gamma-TaNO by DFT-PBEsol -> conventional cell volume 321.8 Å³, number of atoms in the cell 24, volume per atom 13.41 Å³
LaPd2Ga (space group R-3m) by PET-OMAD-S (machine-learned potential) -> conventional cell volume (hexagonal axes) 243.4 Å³, number of atoms in the cell 12, volume per atom 20.28 Å³
FeZrO3 (space group R3c) by SevenNet-0 (machine-learned potential) -> conventional cell volume (hexagonal axes) 369.8 Å³, number of atoms in the cell 30
Tb2RuPt (space group P4/mmm) by r²SCAN+rVV10 -> conventional cell volume 80.40 Å³, number of formula units Z 1
CaMn2O8 (space group P-3m1) by rVV10 -> conventional cell volume (Z = 1) 159.8 Å³, volume per atom 14.52 Å³
Sr3Lu4O9 (space group R32) by DFT (r2SCAN) -> conventional cell volume (hexagonal axes, Z = 3) 734.9 Å³
LiAl5S8 (space group P4_332) by DFT (r2SCAN) -> conventional cell volume 1001 Å³, number of atoms in the cell 56
TlNpSnBr6 (space group P-31c) by r²SCAN+rVV10 -> conventional cell volume (Z = 2) 675.5 Å³
CdZnSSe (space group Pmn2_1) by DFT (r2SCAN) -> conventional cell volume 191.9 Å³, number of formula units Z 2
AlTaSeS3 (space group C2/m) by rev-vdW-DF2 -> conventional cell volume 501.0 Å³, number of atoms in the cell 24
LiV3Mo6N12 (space group P2_1/c) by DFT-PBEsol -> conventional cell volume (44 atoms) 425.0 Å³
Sb2TeS2 (space group C2/m) by r²SCAN+rVV10 -> conventional cell volume 603.4 Å³, number of formula units Z 4